Simulation summary

glassy Zr₀.₄₅Ti₀.₂Mo₀.₀₆Si₀.₂₉ / DFT-r2SCAN (remark: a learned potential made the glass) / volumetric mass density: 5.73 g/cm³
CuNiF7 (P-1) / DFT-r2SCAN / crystal density: 3.64 g/cm³ / atomisation energy per atom: 3.19 eV/atom
monoclinic CdTe₃Zn₂ (Cc, monoclinic) / r²SCAN+rVV10 / crystal density: 5.75 g/cm³ / energy above the lowest-energy combination of other phases: 5 meV per atom / atomisation energy per atom: 2.56 eV/atom
Ta₀.₉₄Te₀.₀₆O₂.₄₇ glass / r²SCAN+rVV10 (remark: a learned potential made the glass) / mass per unit volume: 7.326 g/cm³ / modulus of elasticity: 83.235 GPa / mean coordination of the cations: 5.476 / average bond length: 1.950 angstrom / formation energy relative to the pure elements: -2.921 eV/atom
orthorhombic BaBiBrCa₃Te₂ (Immm, orthorhombic) / DFT-HSE06 / crystal density: 4.663 g/cm³ / average nearest-neighbor distance: 3.171 angstrom / lattice parameter along the a axis: 6.424 angstrom / unit-cell edge length b: 6.665 angstrom / cell length c: 13.34 angstrom / mean separation ⟨d⟩ between barium and its 6 closest neighbors: 3.340 angstrom
glassy Ni₀.₅₉Al₀.₂₂Nb₀.₁₂W₀.₀₇ / DFT-r2SCAN (remark: a learned potential made the glass) / mass per unit volume: 8.554 g/cm³ / formation energy relative to the pure elements: -0.237 eV/atom
orthorhombic Sn₂Te₃ (Pnma, orthorhombic) / DFT-r2SCAN / crystal density: 6.01 g/cm³ / energy above the lowest-energy combination of other phases: 38 meV per atom / atomisation energy per atom: 2.85 eV/atom
amorphous Co61Ga15Zr13Hf11 / DFT-r2SCAN (remark: a learned potential made the glass) / mass per unit volume: 9.292 g/cm³ / formation energy relative to the pure elements: -0.153 eV/atom